Calculations on NbNi12Sb3 (P4/mmm) with r2SCAN yield a shear modulus G of 77.4 GPa, a Young modulus of 205 GPa, a Poisson ratio of 0.32, a mass per unit volume of 9.67 g/cm³, a K of 191 GPa and an AU of 0.18.

With r2SCAN, we obtain for Zn2Ge3O8 (P4332) a shear modulus G of 66.2 GPa, a Young modulus of 175 GPa, a Poisson ratio of 0.32, a mass per unit volume of 5.71 g/cm³, a K of 163 GPa and an AU of 0.96. Experiment gives it a density of 5.72 g/cm³ (ordered spinel, X-ray density).

With r2SCAN+U+rVV10, we obtain for Co16MoO37Te7 (P1, No. 1) a shear modulus G of 29 GPa and a Young modulus of 75 GPa.

Calculations on TiRhCuAl (F-43m) with r2SCAN yield a shear modulus G of 60.7 GPa, a Young modulus of 164 GPa, a Poisson ratio of 0.35, a mass per unit volume of 7.25 g/cm³, a K of 179 GPa and an AU of 1.6.

Calculations on talc (Mg3Si4O12H2) (P-1, No. 2) with r2SCAN+rVV10 yield a shear modulus G of 34.8 GPa, a Young modulus of 87.0 GPa, a Poisson ratio of 0.25, a mass per unit volume of 2.84 g/cm³, a K of 42.9 GPa and an AU of 16. When Mg3Si4O12H2 (P-1) is measured, the density is 2.784 g/cm³ (talc, at STP) and the bulk modulus is 35.5 GPa (talc, isothermal, Birch-Murnaghan fit, in situ P-V-T diffraction).

With r2SCAN+U, we obtain for FeCuTeO5F (Pna21, No. 33) a shear modulus G of 60 GPa and a Young modulus of 162 GPa.

Calculations on Ir3Ni3Ti2 (Pmmm, No. 47) with r2SCAN yield a shear modulus G of 136 GPa and a Young modulus of 347 GPa.

With r2SCAN, we obtain for Bi2TiZr3 (Immm, No. 71) a shear modulus G of 27.8 GPa, a Young modulus of 76.4 GPa, a Poisson ratio of 0.38, a mass per unit volume of 8.92 g/cm³, a K of 101 GPa and an AU of 4.4.

With r2SCAN, we obtain for Hf2NiCu3In2 (P3m1) a shear modulus G of 62.6 GPa, a Young modulus of 163 GPa, a Poisson ratio of 0.30, a mass per unit volume of 10.7 g/cm³, a K of 139 GPa and an AU of 0.21.

Calculations on IrMg2Lu (Cmcm, No. 63) with r2SCAN yield a shear modulus G of 35 GPa and a Young modulus of 92 GPa.

Calculations on Al4CuTaTiMg (Pmm2, No. 25) with r2SCAN yield a shear modulus G of 82.3 GPa and a Young modulus of 200 GPa.

Calculations on PtK2Te2 (Immm, No. 71) with r2SCAN+rVV10 yield a shear modulus G of 12.7 GPa, a Young modulus of 33.2 GPa, a Poisson ratio of 0.31, a mass per unit volume of 5.53 g/cm³, a K of 26.7 GPa and an AU of 3.5.

Calculations on MnAl2Br2Cl6 (C2/m) with r2SCAN+U+rVV10 yield a shear modulus G of 4.8 GPa, a Young modulus of 12.6 GPa, a Poisson ratio of 0.30, a mass per unit volume of 2.63 g/cm³, a K of 9.4 GPa and an AU of 3.7.

Calculations on La4NSe2S (P2/m) with r2SCAN+rVV10 yield a shear modulus G of 46.9 GPa, a Young modulus of 119 GPa, a Poisson ratio of 0.27, a mass per unit volume of 6.34 g/cm³, a K of 86.5 GPa and an AU of 1.2.

Calculations on Ba2Zn4Sn3Bi (P-4m2) with r2SCAN yield a shear modulus G of 26.3 GPa, a Young modulus of 67.0 GPa, a Poisson ratio of 0.27, a mass per unit volume of 6.93 g/cm³, a K of 49.2 GPa and an AU of 0.34.

Calculations on PtRhFeNb (Pmmm, No. 47) with r2SCAN yield a shear modulus G of 124 GPa, a Young modulus of 316 GPa, a Poisson ratio of 0.27, a mass per unit volume of 12.8 g/cm³, a K of 231 GPa and an AU of 0.55.

With r2SCAN, we obtain for Ga3RhSc3 (C2/m, No. 12) a shear modulus G of 43.5 GPa, a Young modulus of 113 GPa, a Poisson ratio of 0.30, a mass per unit volume of 5.64 g/cm³, a K of 95.0 GPa and an AU of 0.81.

With r2SCAN, we obtain for Pt2TiLi (I4/mmm, No. 139) a shear modulus G of 75 GPa and a Young modulus of 198 GPa.

With r2SCAN, we obtain for Zn2Au4MgBa (R-3m, No. 166) a shear modulus G of 19.6 GPa, a Young modulus of 53.3 GPa, a Poisson ratio of 0.36, a mass per unit volume of 10.7 g/cm³, a K of 60.6 GPa and an AU of 2.3.

Calculations on AlAgMg14 (P4/mmm, No. 123) with r2SCAN yield a shear modulus G of 15.8 GPa, a Young modulus of 42.3 GPa, a Poisson ratio of 0.34, a mass per unit volume of 2.30 g/cm³, a K of 43.7 GPa and an AU of 8.7.

With PBEsol, we obtain for AlOs4Si3 (P4/mmm, No. 123) a shear modulus G of 123 GPa and a Young modulus of 324 GPa.

Calculations on LaAsP4 (P21/m, No. 11) with r2SCAN yield a shear modulus G of 30.1 GPa, a Young modulus of 77.3 GPa, a Poisson ratio of 0.28, a mass per unit volume of 4.05 g/cm³, a K of 53.5 GPa and an AU of 1.0.

Calculations on Rh5Ta4Mg (P4/mmm, No. 123) with r2SCAN yield a shear modulus G of 73.2 GPa, a Young modulus of 196 GPa, a Poisson ratio of 0.34, a mass per unit volume of 13.5 g/cm³, a K of 205 GPa and an AU of 0.39.

Calculations on ThZr6Ni7In3PbBi3 (R3) with r2SCAN+rVV10 yield a shear modulus G of 68 GPa and a Young modulus of 171 GPa.